Within GGA-PBEsol, Li2BaGeS4 [I-4] is found to have a cell volume (Z = 2) of 402.6 Å³ and a volume per atom of 25.16 Å³.
SnAu5 [R32] was studied in vdW-DF2, where its cell volume (hexagonal axes, Z = 3) equals 387.8 Å³.
ZnGeO3 [C2/m] was studied in HSE, where its cell volume equals 308.4 Å³, its number of atoms in the cell equals 20 and its volume per atom equals 15.42 Å³.
Within r²SCAN, AlTaTiN [P-6m2] is found to have a cell volume (8 atoms) of 107.5 Å³.
Within PET-MAD-S 1.6 (machine-learned potential), PtIrGe2 [Pmc2_1] is found to have a cell volume of 128.4 Å³ and a number of formula units Z of 2.
MgLiP [P-43m] was studied in HSEsol, where its cell volume equals 214.6 Å³ and its number of formula units Z equals 4.
SnCdSeTe [P-6m2] was studied in LDA, where its cell volume equals 263.2 Å³ and its number of formula units Z equals 2.
Within r²SCAN, Ca3B2N4 [C2/m] is found to have a cell volume (36 atoms) of 526.7 Å³.
InSc2Al [Cmcm] was studied in HSE, where its cell volume equals 333.1 Å³ and its number of formula units Z equals 4.
Within BLYP, InSc2YAs [P4/mmm] is found to have a cell volume (Z = 1) of 140.6 Å³.
Within Stillinger-Weber (force field), Cd5S4Se [R3m] is found to have a cell volume (hexagonal axes) of 761.6 Å³ and a number of formula units Z of 3.
rock-salt CaO [Fm-3m] was studied in OFR2, where its cell volume (Z = 4) equals 108.8 Å³ and its volume per atom equals 13.60 Å³.